First-principles data

| Compound | Space group | Functional | Result |
|---|---|---|---|
| YPd9Al2 | P4/mmm | DFT-r2SCAN | ħω_p 3.80 eV; RMS Fermi velocity 3.60 ×10⁵ m/s; product of resistivity and mean free path 14.8 ×10⁻¹⁶ Ω m²; minimum unscreened plasma frequency 3.14 eV; largest principal plasma frequency 4.09 eV; product of resistivity and electron mean free path along the most favourable axis 13.5 ×10⁻¹⁶ Ω m² |
| ordered RuGa₀.₂₅Al₀.₇₅ | Pmmm | DFT-r2SCAN | ħω_p 6.91 eV; RMS Fermi velocity 5.52 ×10⁵ m/s; product of resistivity and mean free path 6.45 ×10⁻¹⁶ Ω m²; minimum unscreened plasma frequency 6.20 eV; largest principal plasma frequency 7.39 eV; product of resistivity and electron mean free path along the most favourable axis 5.55 ×10⁻¹⁶ Ω m² |
| HfTiRuIr | F4̄3m | DFT-r2SCAN | ħω_p 4.80 eV; RMS Fermi velocity 4.30 ×10⁵ m/s; product of resistivity and mean free path 9.96 ×10⁻¹⁶ Ω m²; current spin polarization 37 % |
| Ba₂MgAu₃Ge₄ | P4̄m2 | DFT-r2SCAN | ħω_p 3.92 eV; RMS Fermi velocity 5.97 ×10⁵ m/s; product of resistivity and mean free path 20.7 ×10⁻¹⁶ Ω m²; minimum unscreened plasma frequency 2.59 eV; largest principal plasma frequency 4.44 eV; product of resistivity and electron mean free path along the most favourable axis 16.3 ×10⁻¹⁶ Ω m² |
| Ni₃Si (trinickel silicide) | I4/mmm | DFT-r2SCAN | ħω_p 3.79 eV; RMS Fermi velocity 2.28 ×10⁵ m/s; product of resistivity and mean free path 10.2 ×10⁻¹⁶ Ω m²; minimum unscreened plasma frequency 3.55 eV; largest principal plasma frequency 4.24 eV; product of resistivity and electron mean free path along the most favourable axis 9.24 ×10⁻¹⁶ Ω m² |
| Ba₂ScPd₄Sb₃ | P4̄m2 | DFT-r2SCAN | ħω_p 3.08 eV; RMS Fermi velocity 4.37 ×10⁵ m/s; product of resistivity and mean free path 23.9 ×10⁻¹⁶ Ω m²; minimum unscreened plasma frequency 2.27 eV; largest principal plasma frequency 3.41 eV; product of resistivity and electron mean free path along the most favourable axis 19.2 ×10⁻¹⁶ Ω m² |
| FeCo2GaN | P4/mmm | DFT-r2SCAN | ħω_p 2.70 eV; RMS Fermi velocity 2.79 ×10⁵ m/s; product of resistivity and mean free path 19.9 ×10⁻¹⁶ Ω m²; minimum unscreened plasma frequency 2.67 eV; largest principal plasma frequency 2.71 eV; product of resistivity and electron mean free path along the most favourable axis 19.6 ×10⁻¹⁶ Ω m² |
| Sr₃TaO₆ | C2/m | DFT-r2SCAN | ħω_p 0.74 eV; RMS Fermi velocity 0.96 ×10⁵ m/s; product of resistivity and mean free path 92.6 ×10⁻¹⁶ Ω m²; minimum unscreened plasma frequency 0.62 eV; largest principal plasma frequency 0.90 eV; product of resistivity and electron mean free path along the most favourable axis 67.3 ×10⁻¹⁶ Ω m² |
| BaLa₅Se₈ | I4̄ | r2SCAN+rVV10 | ħω_p 1.40 eV; RMS Fermi velocity 1.70 ×10⁵ m/s; product of resistivity and mean free path 44.2 ×10⁻¹⁶ Ω m²; minimum unscreened plasma frequency 1.33 eV; largest principal plasma frequency 1.54 eV; product of resistivity and electron mean free path along the most favourable axis 39.1 ×10⁻¹⁶ Ω m² |
| MnIrS₃ | R3̄ | DFT-r2SCAN | ħω_p 1.79 eV; RMS Fermi velocity 2.68 ×10⁵ m/s; product of resistivity and mean free path 44.7 ×10⁻¹⁶ Ω m²; minimum unscreened plasma frequency 1.54 eV; largest principal plasma frequency 1.90 eV; product of resistivity and electron mean free path along the most favourable axis 40.4 ×10⁻¹⁶ Ω m² |
| Ce₄Rh₄Si₃ | C2/c | DFT-r2SCAN | ħω_p 1.40 eV; RMS Fermi velocity 1.32 ×10⁵ m/s; product of resistivity and mean free path 42.5 ×10⁻¹⁶ Ω m²; minimum unscreened plasma frequency 1.23 eV; largest principal plasma frequency 1.54 eV; product of resistivity and electron mean free path along the most favourable axis 35.9 ×10⁻¹⁶ Ω m² |
| Ti3NiRu2 | P4/mmm | DFT-r2SCAN | ħω_p 3.08 eV; RMS Fermi velocity 3.55 ×10⁵ m/s; product of resistivity and mean free path 22.5 ×10⁻¹⁶ Ω m²; minimum unscreened plasma frequency 2.78 eV; largest principal plasma frequency 3.22 eV; product of resistivity and electron mean free path along the most favourable axis 21.3 ×10⁻¹⁶ Ω m² |
| Ti₈VSb₂ | Immm | DFT-r2SCAN | ħω_p 1.81 eV; RMS Fermi velocity 1.76 ×10⁵ m/s; product of resistivity and mean free path 28.9 ×10⁻¹⁶ Ω m²; minimum unscreened plasma frequency 1.38 eV; largest principal plasma frequency 2.15 eV; product of resistivity and electron mean free path along the most favourable axis 19.0 ×10⁻¹⁶ Ω m² |
| Sr₂Rh₇P₆ | P4̄2₁m | DFT-r2SCAN | ħω_p 2.26 eV; RMS Fermi velocity 2.54 ×10⁵ m/s; product of resistivity and mean free path 27.2 ×10⁻¹⁶ Ω m²; minimum unscreened plasma frequency 1.51 eV; largest principal plasma frequency 3.28 eV; product of resistivity and electron mean free path along the most favourable axis 12.9 ×10⁻¹⁶ Ω m² |
| Mg2Ir5InSi2 | P4/mbm | DFT-r2SCAN | ħω_p 4.41 eV; RMS Fermi velocity 6.52 ×10⁵ m/s; product of resistivity and mean free path 17.4 ×10⁻¹⁶ Ω m²; minimum unscreened plasma frequency 2.70 eV; largest principal plasma frequency 6.61 eV; product of resistivity and electron mean free path along the most favourable axis 8.08 ×10⁻¹⁶ Ω m² |
| V6CoNi | Pm-3 | DFT-r2SCAN | ħω_p 2.54 eV; RMS Fermi velocity 1.74 ×10⁵ m/s; product of resistivity and mean free path 15.3 ×10⁻¹⁶ Ω m² |
| Mg2Ag5In2 | Amm2 | DFT-r2SCAN | ħω_p 6.30 eV; RMS Fermi velocity 13.0 ×10⁵ m/s; product of resistivity and mean free path 16.4 ×10⁻¹⁶ Ω m²; minimum unscreened plasma frequency 5.22 eV; largest principal plasma frequency 6.78 eV; product of resistivity and electron mean free path along the most favourable axis 14.4 ×10⁻¹⁶ Ω m² |
| PdTeSe | Pmn21 | DFT-r2SCAN | ħω_p 3.63 eV; RMS Fermi velocity 5.23 ×10⁵ m/s; product of resistivity and mean free path 21.3 ×10⁻¹⁶ Ω m²; minimum unscreened plasma frequency 2.68 eV; largest principal plasma frequency 4.05 eV; product of resistivity and electron mean free path along the most favourable axis 16.9 ×10⁻¹⁶ Ω m² |
| Ni₂TiSn | P6₃/mmc | DFT-r2SCAN | ħω_p 3.02 eV; RMS Fermi velocity 2.40 ×10⁵ m/s; product of resistivity and mean free path 15.4 ×10⁻¹⁶ Ω m²; minimum unscreened plasma frequency 2.29 eV; largest principal plasma frequency 3.32 eV; product of resistivity and electron mean free path along the most favourable axis 13.4 ×10⁻¹⁶ Ω m² |
| Pt3B | P6322 | DFT-r2SCAN | ħω_p 5.43 eV; RMS Fermi velocity 6.92 ×10⁵ m/s; product of resistivity and mean free path 11.7 ×10⁻¹⁶ Ω m²; minimum unscreened plasma frequency 5.02 eV; largest principal plasma frequency 6.18 eV; product of resistivity and electron mean free path along the most favourable axis 9.19 ×10⁻¹⁶ Ω m² |
| MnRh₁₄Cu | P4/mmm | DFT-r2SCAN | ħω_p 5.02 eV; RMS Fermi velocity 3.20 ×10⁵ m/s; product of resistivity and mean free path 7.27 ×10⁻¹⁶ Ω m²; minimum unscreened plasma frequency 4.20 eV; largest principal plasma frequency 5.39 eV; product of resistivity and electron mean free path along the most favourable axis 6.52 ×10⁻¹⁶ Ω m² |
| V₁₅Rh | Pm3̄m | DFT-r2SCAN | ħω_p 6.01 eV; RMS Fermi velocity 3.69 ×10⁵ m/s; product of resistivity and mean free path 5.41 ×10⁻¹⁶ Ω m²; current spin polarization -1 % |
| Zr₆FePd₂ | P6̄2m | DFT-r2SCAN | ħω_p 2.74 eV; RMS Fermi velocity 2.42 ×10⁵ m/s; product of resistivity and mean free path 18.1 ×10⁻¹⁶ Ω m²; minimum unscreened plasma frequency 2.02 eV; largest principal plasma frequency 3.78 eV; product of resistivity and electron mean free path along the most favourable axis 9.90 ×10⁻¹⁶ Ω m² |
| Pt₂SnSb | P6̄m2 | DFT-r2SCAN | ħω_p 6.19 eV; RMS Fermi velocity 9.27 ×10⁵ m/s; product of resistivity and mean free path 12.2 ×10⁻¹⁶ Ω m²; minimum unscreened plasma frequency 5.02 eV; largest principal plasma frequency 6.70 eV; product of resistivity and electron mean free path along the most favourable axis 10.4 ×10⁻¹⁶ Ω m² |
| V₂PtGa | P4/mmm | DFT-r2SCAN | ħω_p 5.02 eV; RMS Fermi velocity 4.28 ×10⁵ m/s; product of resistivity and mean free path 9.06 ×10⁻¹⁶ Ω m²; minimum unscreened plasma frequency 4.56 eV; largest principal plasma frequency 5.23 eV; product of resistivity and electron mean free path along the most favourable axis 8.53 ×10⁻¹⁶ Ω m² |
| BaZn₂Ge₂ | I4/mmm | DFT-r2SCAN | ħω_p 6.11 eV; RMS Fermi velocity 10.1 ×10⁵ m/s; product of resistivity and mean free path 14.2 ×10⁻¹⁶ Ω m²; minimum unscreened plasma frequency 4.07 eV; largest principal plasma frequency 6.91 eV; product of resistivity and electron mean free path along the most favourable axis 11.8 ×10⁻¹⁶ Ω m² |
| Sc₄Pd₅Al | P4/mmm | DFT-r2SCAN | ħω_p 5.30 eV; RMS Fermi velocity 5.85 ×10⁵ m/s; product of resistivity and mean free path 10.9 ×10⁻¹⁶ Ω m²; minimum unscreened plasma frequency 3.71 eV; largest principal plasma frequency 5.94 eV; product of resistivity and electron mean free path along the most favourable axis 9.15 ×10⁻¹⁶ Ω m² |
| ZrAu8 | I4/mmm | DFT-r2SCAN | ħω_p 4.40 eV; RMS Fermi velocity 5.29 ×10⁵ m/s; product of resistivity and mean free path 14.6 ×10⁻¹⁶ Ω m²; minimum unscreened plasma frequency 4.14 eV; largest principal plasma frequency 4.89 eV; product of resistivity and electron mean free path along the most favourable axis 11.9 ×10⁻¹⁶ Ω m² |
| Ca₂Pt₃In | R3̄m | DFT-r2SCAN | ħω_p 4.06 eV; RMS Fermi velocity 5.59 ×10⁵ m/s; product of resistivity and mean free path 17.5 ×10⁻¹⁶ Ω m²; minimum unscreened plasma frequency 3.84 eV; largest principal plasma frequency 4.47 eV; product of resistivity and electron mean free path along the most favourable axis 14.9 ×10⁻¹⁶ Ω m² |
| BaLa₂Ni₄Ga₂ | C2/m | DFT-r2SCAN | ħω_p 2.88 eV; RMS Fermi velocity 3.11 ×10⁵ m/s; product of resistivity and mean free path 20.4 ×10⁻¹⁶ Ω m²; minimum unscreened plasma frequency 2.19 eV; largest principal plasma frequency 3.60 eV; product of resistivity and electron mean free path along the most favourable axis 14.8 ×10⁻¹⁶ Ω m² |
| ordered BaGa₁.₅Al₀.₅ | Fmmm | DFT-r2SCAN | ħω_p 2.61 eV; RMS Fermi velocity 3.53 ×10⁵ m/s; product of resistivity and mean free path 28.5 ×10⁻¹⁶ Ω m²; minimum unscreened plasma frequency 1.52 eV; largest principal plasma frequency 3.07 eV; product of resistivity and electron mean free path along the most favourable axis 21.2 ×10⁻¹⁶ Ω m² |
| CuNiGeS₄ | Imma | DFT-r2SCAN | ħω_p 1.79 eV; RMS Fermi velocity 2.73 ×10⁵ m/s; product of resistivity and mean free path 45.8 ×10⁻¹⁶ Ω m²; minimum unscreened plasma frequency 1.55 eV; largest principal plasma frequency 1.92 eV; product of resistivity and electron mean free path along the most favourable axis 37.7 ×10⁻¹⁶ Ω m² |